- Ca₂RhAl₃ (R3̄m), neutral rhodium-on-aluminum antisite defect (Rh_Al), periodic cell with 24 atoms: DFT-PBEsol DOS near EF (about ±0.4 eV) 0.567 states/eV per atom
- ordered TiNb₀.₅Ta₁.₅N₃ (R3): vdW-DF-cx DOS near EF (about ±0.4 eV) 0.408 states/eV per atom
- Li₂MgY₃S₆ (C2/m): DFT-PBEsol DOS near EF (about ±0.4 eV) 0.219 states/eV per atom, arithmetic mean of the Voigt and Reuss shear moduli 40.88 GPa, Young's modulus E in the Hill approximation 101.4 GPa, Poisson's ratio (Voigt–Reuss–Hill average) 0.240, isotropic aggregate VP 5.779 km/s, polycrystalline transverse sound velocity 3.378 km/s
- RuCo3Si8 (Cmmm): DFT (LDA) DOS near EF (about ±0.4 eV) 0.413 states/eV per atom
- Ta₄NbW₁₁ (P4̄m2): DFT-HSE06 DOS near EF (about ±0.4 eV) 0.403 states/eV per atom
- Hf₅SnSb₂ (C2/c): DFT-HSE06 DOS near EF (about ±0.4 eV) 0.549 states/eV per atom
- CaIr₂RhAl₄ (R3̄m), substitutional ruthenium impurity at the iridium site (Ru_Ir), 25% Ru substitution: DFT-PBEsol DOS near EF (about ±0.4 eV) 0.275 states/eV per atom
- Pb₃Ag₂Zn₂P₄ (P3̄m1): vdW-DF-cx DOS near EF (about ±0.4 eV) 0.169 states/eV per atom
- Nb₃WSeTe₇ (Cm), substitutional antimony impurity at the selenium site (Sb_Se), substitution level 1/4: rVV10 (remark: doubtful: the cells may differ in a second way, such as a distortion that only some of them made, so their differences needn't come from the stated change) DOS near EF (about ±0.4 eV) 0.695 states/eV per atom
- LaEu₃Fe₄C₄ (I4mm): DFT-PBEsol DOS near EF (about ±0.4 eV) 1.726 states/eV per atom, spin polarization near the Fermi level 51.02 %, arithmetic mean of the Voigt and Reuss shear moduli 37.06 GPa, Young's modulus E in the Hill approximation 92.34 GPa, elastic constant C11 210.4 GPa, elastic constant C12 10.37 GPa
- MoRh2Cu (I4/mmm): DFT (LDA) DOS near EF (about ±0.4 eV) 0.651 states/eV per atom
- Hf2ZrTi3Sn3 (Amm2): DFT-PBEsol DOS near EF (about ±0.4 eV) 0.715 states/eV per atom, mixing enthalpy with respect to P6̄2m ZrTiSn and P6̄2m HfTiSn 0.154 meV atom⁻¹
- ZrIrGe (Pnma): r²SCAN+rVV10 DOS near EF (about ±0.4 eV) 0.516 states/eV per atom
- NbPd3 (Pmmn): SOGGA DOS near EF (about ±0.4 eV) 0.576 states/eV per atom
- B11 TiAu, substitutional zirconium impurity at the gold site (Zr_Au), 25% Zr substitution: DFT-PBEsol DOS near EF (about ±0.4 eV) 1.129 states/eV per atom
- YLuNi₄Sb₂ (P6̄m2), 1/1 superlattice: DFT-PBEsol DOS near EF (about ±0.4 eV) 0.622 states/eV per atom
- Sc₆In₂N (Fm3̄m), neutral krypton in an interstitial position (Krᵢ), periodic cell with 36 atoms: r²SCAN+D3(BJ)-ATM DOS near EF (about ±0.4 eV) 0.787 states/eV per atom
- Nb₂VFe₃Ir₃Ni₃ (P1̄): DFT-r2SCAN (remark: doubtful) DOS near EF (about ±0.4 eV) 0.471 states/eV per atom, spin polarization near the Fermi level -49.41 %, largest normal-mode wavenumber at the simulation cell's Brillouin-zone center 262.7 cm-1, largest on-site spin moment 2.713 μ_B, mixing enthalpy with respect to Pmmm VFeIrNi and Pmmm NbFeIrNi 6.021 meV atom⁻¹
- IrGe2 (Fm-3m), Ga substituting for Ge, 1 in 16: r²SCAN+SOC DOS near EF (about ±0.4 eV) 0.452 states/eV per atom
- Ti₃Nb₂VN₆ (Pmm2), substitutional antimony impurity at the niobium site (Sb_Nb) (site 1 of 2), substitution level 1/8: DFT-PBEsol DOS near EF (about ±0.4 eV) 0.465 states/eV per atom
- Sr₃Zr₂Se₇ (I4/mmm): DFT-PBEsol DOS near EF (about ±0.4 eV) 0.171 states/eV per atom
- Sc3PdNi2 (P4/mmm), Co substituting for Ni, 1 in 8: r²SCAN+rVV10 DOS near EF (about ±0.4 eV) 0.640 states/eV per atom
- ordered CaAuAs₀.₅Sb₀.₅ (P3m1): WC DOS near EF (about ±0.4 eV) 0.130 states/eV per atom
- NbVMo6 (P4/mmm), Ti substituting for Nb, 1 in 4: BEEF-vdW DOS near EF (about ±0.4 eV) 0.593 states/eV per atom